DFT results

Q: What does r²SCAN give for MgHg4Se2Te3 (R3m)?
A: The volume of the conventional unit cell (hexagonal axes) is 975.6 Å³, the number of formula units Z is 3 and the volume per atom is 32.52 Å³.

Q: What does Stillinger-Weber (force field) give for Zn2SSe (R3m)?
A: The volume of the conventional unit cell (hexagonal axes) is 257.1 Å³, the number of formula units Z is 3 and the volume per atom is 21.42 Å³.

Q: What does r²SCAN give for CuAuRb2S2 (C2/m)?
A: The volume of the conventional unit cell (12 atoms) is 382.3 Å³ and the volume per atom is 31.85 Å³.

Q: What does r²SCAN give for CoAsTe (Pmn21)?
A: The volume of the conventional unit cell is 110.3 Å³ and the number of atoms in the cell is 6.

Q: What does r2SCAN+U+rVV10 give for FePdOCl3 (C2/m)?
A: The volume of the conventional unit cell (Z = 4) is 480.2 Å³.

Q: What does GGA-PBEsol give for Al2Ga3InAs6 (Pm)?
A: The volume of the conventional unit cell is 285.4 Å³ and the number of formula units Z is 1.

Task: estimate the r²SCAN result for SrPtSi (P63/mmc).
Answer: volume of the conventional unit cell 139.6 Å³ and number of atoms in the cell 6

Task: estimate the r²SCAN result for Sr2MnRh4Sn3 (P-4m2).
Answer: volume of the conventional unit cell 215.2 Å³ and number of atoms in the cell 10